According to r2SCAN+D3(BJ)-ATM, neutral antisite silicon on the titanium sublattice ($\mathrm{Si_{Ti}}$) in TiHfSi$_{4}$ in Pmma, #51 (48-atom cell, μ$_{i}$ = μ$_{i}$(pure element)) has a ΔE$_{f}$ of 4.9 eV.

At the AM05 level, neutral antisite zinc on the platinum sublattice ($\mathrm{Zn_{Pt}}$) (3-fold site) in Zn$_{4}$Pt$_{4}$Sr$_{3}$ in Immm, #71 (33-atom cell, μ$_{i}$ = μ$_{i}$(pure element)) (remark: doubtful: it includes the strain energy of another functional's geometry) shows a ΔE$_{f}$ of 0.9 eV.

At the r2SCAN meta-GGA level, neutral antisite gallium on the phosphorus sublattice ($\mathrm{Ga_{P}}$) in Al$_{2}$Ga$_{4}$PAs$_{5}$ in R3, #146 (48-atom cell, μ$_{i}$ = μ$_{i}$(pure element)) shows a ΔE$_{f}$ of 2.6 eV.

At the HSE06 hybrid DFT level, a neutral scandium vacancy ($\mathrm{V_{Sc}}$) in Hf$_{4}$ScN$_{4}$ in I4/m, #87 (36-atom cell, μ$_{i}$ = μ$_{i}$(pure element)) (remark: doubtful: it includes the strain energy of another functional's geometry) shows a ΔE$_{f}$ of 2.5 eV.

According to r2SCAN meta-GGA, a neutral tantalum vacancy ($\mathrm{V_{Ta}}$) in Al$_{2}$Ta$_{3}$C in P4$_{1}$32, #213 (in the tantalum-rich limit) has a ΔE$_{f}$ of 3.8 eV.

At the r2SCAN meta-GGA level, a neutral palladium vacancy ($\mathrm{V_{Pd}}$) in half-Heusler BiPdSc (in the palladium-rich limit) shows a ΔE$_{f}$ of 1.6 eV.

According to r2SCAN meta-GGA, a neutral Pt vacancy in Pt5In3 in Cmmm (Pt-rich) has a ΔE$_{f}$ of 0.7 eV.

At the HSE06 hybrid DFT level, a neutral In-on-Pt antisite (next to 4 In and 8 Pt) in WPt6In in P4/mmm (32-atom cell, from the pure elements) (remark: doubtful: it includes the strain energy of another functional's geometry) shows a ΔE$_{f}$ of 1.0 eV.

At the r2SCAN+rVV10 level, a neutral sulfur vacancy ($\mathrm{V_{S}}$) in B1 lead monosulfide (in the sulfur-rich limit) shows a ΔE$_{f}$ of 2.5 eV.

According to r2SCAN+D3(BJ), a neutral tin vacancy ($\mathrm{V_{Sn}}$) in Sn$_{2}$AlY in P4/mmm, #123 (32-atom cell, μ$_{i}$ = μ$_{i}$(pure element)) has a ΔE$_{f}$ of 0.7 eV.

According to r2SCAN meta-GGA, a neutral scandium vacancy ($\mathrm{V_{Sc}}$) in In$_{2}$Pt$_{2}$Sc in Pmmn, #59 (in the scandium-rich limit) has a ΔE$_{f}$ of 3.6 eV.

At the r2SCAN meta-GGA level, a neutral Ag vacancy in Ba2CaAg2 in P4/mbm (Ag-rich) shows a ΔE$_{f}$ of 0.7 eV.